Computed values

3C-Ag(111) on top of cubic TmAu(111)
functional: r²SCAN+rVV10
work of separation per unit area: 2.10 J m⁻²
minimum atom–atom distance between film and substrate: 2.80 Å
contact potential difference: 0.830 eV